Simulation summary

GFN1-xTB (tight binding) run on SnSi₄C₅ (No. 156) finished: unit cell volume = 116.6 Å³, number of formula units Z = 1
PBEsol run on Ga₂Cu₂ZrY (No. 187) finished: unit cell volume = 104.5 Å³, number of formula units Z = 1
r2SCAN run on Tl₁₂PdNi (No. 139) finished: cell volume = 765.2 Å³, number of formula units Z = 2
PBE run on In₃Ag₅Cu₂ (No. 6) finished: unit-cell volume (10 atoms) = 192.1 Å³
rVV10 run on InB₂N₃ (No. 38) finished: unit-cell volume = 283.3 Å³, number of formula units Z = 4
rVV10 run on MoWS₂Te₂ (No. 156) finished: cell volume V = 132.5 Å³, number of formula units Z = 1
r²SCAN+rVV10 run on GaNaO₂ (No. 62) finished: unit-cell volume (16 atoms) = 195.0 Å³
r2SCAN run on Ti2Si3C5 (P3m1) finished: conventional cell volume = 114.1 Å³, number of atoms in the cell = 10, volume per atom = 11.41 Å³
SCAN run on B1 AlN finished: unit cell volume = 65.31 Å³, number of atoms in the cell = 8, volume per atom = 8.164 Å³
r2SCAN run on SnGaCu₆ (No. 187) finished: volume of the unit cell = 105.1 Å³, number of atoms in the cell = 8, volume per atom = 13.14 Å³
PBE run on Bi₂Ca₂Sr (No. 164) finished: unit cell volume = 193.4 Å³, number of formula units Z = 1
r2SCAN run on GaAgSiSe₄ (No. 82) finished: unit-cell volume (Z = 2) = 357.4 Å³, volume per atom = 25.53 Å³
r2SCAN run on B₁₃Ge₂ (No. 166) finished: conventional cell volume (hexagonal axes) = 419.4 Å³, number of atoms in the cell = 45, volume per atom = 9.320 Å³
mBEEF run on NaCaP (F-43m) finished: unit cell volume = 310.2 Å³, number of atoms in the cell = 12, volume per atom = 25.85 Å³
r2SCAN run on YCoAl2 (Cmcm) finished: unit cell volume (16 atoms) = 282.2 Å³
r2SCAN run on TiBeP (P-62m) finished: unit cell volume = 108.0 Å³, number of atoms in the cell = 9, volume per atom = 12.00 Å³
WC run on Na₂Cs₂SeTe (No. 99) finished: unit cell volume = 215.4 Å³, number of formula units Z = 1, volume per atom = 35.90 Å³
r2SCAN run on Al₅NiTi (No. 123) finished: unit cell volume = 106.5 Å³, number of atoms in the cell = 7, volume per atom = 15.21 Å³
r²SCAN+D3(BJ)-ATM run on delafossite CuScO₂ (No. 166) finished: conventional cell volume (hexagonal axes) = 151.3 Å³, number of formula units Z = 3
r2SCAN run on half-Heusler RhHfAs finished: unit cell volume (12 atoms) = 220.9 Å³
r²SCAN+rVV10 run on Au6Ag (P4/mmm) finished: volume of the conventional unit cell (7 atoms) = 129.3 Å³, volume per atom = 18.47 Å³
r²SCAN+U run on VMgBaF₆ (No. 10) finished: cell volume = 648.9 Å³, number of atoms in the cell = 45, volume per atom = 14.42 Å³
HSE06 run on La₂Ge₂Te (No. 166) finished: unit cell volume (hexagonal axes) = 418.9 Å³, number of atoms in the cell = 15, volume per atom = 27.93 Å³
PBEsol run on TaTi₂Si₆ (No. 21) finished: unit cell volume = 251.5 Å³, number of atoms in the cell = 18
LDA run on WZrS₃Te (No. 156) finished: cell volume (Z = 1) = 123.3 Å³, volume per atom = 20.56 Å³
r²SCAN+rVV10 run on NaErCl4 (P2/c) finished: volume of the conventional unit cell = 312.7 Å³, number of atoms in the cell = 12
r2SCAN run on Cu₃OF₅ (No. 2) finished: unit cell volume (18 atoms) = 197.3 Å³, volume per atom = 10.96 Å³
PBEsol run on Pb4ZnS5 (R-3m) finished: cell volume (hexagonal axes) = 705.3 Å³, number of formula units Z = 3, volume per atom = 23.51 Å³
rev-vdW-DF2 run on SnGeSe₄ (No. 164) finished: unit cell volume = 146.6 Å³, number of formula units Z = 1
r2SCAN run on Ta₃NaO₈ (No. 72) finished: unit cell volume = 529.4 Å³, number of formula units Z = 4, volume per atom = 11.03 Å³
BLYP run on NbCo₂Si₂ (No. 69) finished: volume of the conventional unit cell (Z = 4) = 267.9 Å³, volume per atom = 13.40 Å³
MACE-MPA-0 (machine-learned potential) run on ZnGeP₂ (No. 160) finished: unit-cell volume (hexagonal axes, 12 atoms) = 247.1 Å³, volume per atom = 20.60 Å³